optB88-vdW run on Zr6MoSn (space group Pm-3) finished: volume of the conventional unit cell = 171.7 Å³, number of atoms in the cell = 8, volume per atom = 21.47 Å³
MACE-MPA-0 (machine-learned potential) run on BaSrRu2O6 (space group Imm2) finished: unit cell volume = 260.2 Å³, number of formula units Z = 2, volume per atom = 13.01 Å³
r2SCAN+U run on Ti5Nb2O14 (space group Cmmm) finished: unit cell volume (Z = 4) = 919.8 Å³, volume per atom = 10.95 Å³
MACE-MPA-0 (machine-learned potential) run on Ga4HfO8 (space group C2/m) finished: unit cell volume = 316.4 Å³, number of atoms in the cell = 26
r2SCAN+rVV10 run on (NH4)2CO3·H2O (space group Pnma) finished: unit cell volume = 574.6 Å³, number of atoms in the cell = 68
GGA-PBEsol run on In3AlGa2N6 (space group Cm) finished: unit cell volume (Z = 2) = 315.9 Å³, volume per atom = 13.16 Å³
r2SCAN+rVV10 run on Cs2CdHfS4 (space group Fddd) finished: unit cell volume = 2140 Å³, number of atoms in the cell = 64
r²SCAN run on KRuO3 (space group Pm-3m) finished: unit cell volume = 58.13 Å³, number of atoms in the cell = 5, volume per atom = 11.63 Å³
WC run on δ-hafnium(III) nitride finished: conventional cell volume = 91.63 Å³, number of atoms in the cell = 8
r²SCAN run on Mg2Sc2O5 (space group P-1) finished: unit cell volume = 585.4 Å³, number of atoms in the cell = 54, volume per atom = 10.84 Å³
r²SCAN run on Sc8AsTe4Se3 (space group R-3m) finished: unit-cell volume (hexagonal axes, Z = 3) = 1099 Å³
GGA-PBEsol run on LiBTe2 (space group R3m) finished: unit cell volume (hexagonal axes, Z = 3) = 282.0 Å³, volume per atom = 23.50 Å³
r²SCAN run on MgAu2Ga (space group P63/mmc) finished: cell volume V = 144.7 Å³, number of formula units Z = 2, volume per atom = 18.09 Å³
r²SCAN run on Co2NiPt3 (space group Cmmm) finished: unit cell volume (Z = 4) = 318.7 Å³
SevenNet-l3i5 (machine-learned potential) run on NiPt2AgCu4 (space group Pmm2) finished: cell volume = 108.0 Å³, number of atoms in the cell = 8
PET-OMat-S (machine-learned potential) run on Fe6PtAg (space group P4/mmm) (remark: doubtful: it relaxed to a cell whose proportions differ from the given one's by over 8%) finished: volume of the conventional unit cell = 105.5 Å³, number of atoms in the cell = 8, volume per atom = 13.18 Å³
rev-vdW-DF2 run on GeSe (space group P63/mmc) finished: unit-cell volume (Z = 2) = 91.53 Å³
GGA-PBEsol run on TiW4 (space group C2/m) finished: unit cell volume = 156.0 Å³, number of formula units Z = 2, volume per atom = 15.60 Å³
LDA run on Cu3Zn2S5 (space group I4/mmm) finished: unit cell volume = 287.8 Å³, number of atoms in the cell = 20
SevenNet-l3i5 (machine-learned potential) run on Lu9Al3SO2 (space group P-3m1) finished: unit cell volume (15 atoms) = 309.0 Å³, volume per atom = 20.60 Å³
PET-OMat-S (machine-learned potential) run on Tl2PtCl6 (space group Fm-3m) finished: unit cell volume (Z = 4) = 1027 Å³
MACE-MPA-0 (machine-learned potential) run on monoclinic Ba2BiSbO6 finished: unit cell volume = 326.3 Å³, number of atoms in the cell = 20, volume per atom = 16.31 Å³
MACE-MPA-0+D3(BJ) (machine-learned potential) run on InSe (indium(II) selenide) (space group R3m) finished: unit cell volume (hexagonal axes, 12 atoms) = 362.2 Å³
MACE-MPA-0 (machine-learned potential) run on Cs2NaAsBrCl5 (space group I4mm) finished: volume of the unit cell (Z = 2) = 629.3 Å³